{"formula": "C12H24CaCl2N6O7", "sg": "C2", "xc": "r²SCAN+rVV10", "mean Bader atomic volume of calcium [Å3]": 12.3, "mean Bader atomic volume of carbon [Å3]": 8.0, "mean Bader atomic volume of oxygen [Å3]": 18.5, "mean Bader atomic volume of nitrogen [Å3]": 14.3, "mean Bader atomic volume of hydrogen [Å3]": 4.1, "mean Bader atomic volume of chlorine [Å3]": 34.0}